Computed values

orthorhombic Zr2Sr2OSe5 (Amm2) was studied in SevenNet-l3i5+D3(BJ) (machine-learned potential), where its volume of the unit cell equals 502.8 Å³ and its number of atoms in the cell equals 20. Within PET-OMat-S (machine-learned potential), orthorhombic TiTaSi4 (F222) is found to have a volume of the unit cell (24 atoms) of 346.8 Å³ and a volume per atom of 14.45 Å³. Within r2SCAN, tetragonal AlLa5Si2 (I4/mcm) is found to have a volume of the conventional unit cell of 943.4 Å³ and a number of atoms in the cell of 32. Within SevenNet-l3i5 (machine-learned potential), trigonal ScInN2 (P3m1) is found to have a unit-cell volume of 230.5 Å³, a number of formula units Z of 4 and a volume per atom of 14.41 Å³. Within PBEsol, tetragonal PtNa2H2 (I4/mmm) is found to have a volume of the unit cell of 140.3 Å³ and a number of formula units Z of 2. Within PET-MAD-S 1.6 (machine-learned potential), tetragonal VTaS5 (I4mm) is found to have a volume of the conventional unit cell (14 atoms) of 442.2 Å³. Within r2SCAN, triclinic ZnMnF4 (P-1) (remark: not the ground state) is found to have a conventional cell volume (Z = 4) of 289.2 Å³. Within r2SCAN, Mo3W3Si2 (R32) is found to have a volume of the unit cell (hexagonal axes) of 352.7 Å³, a number of formula units Z of 3 and a volume per atom of 14.70 Å³.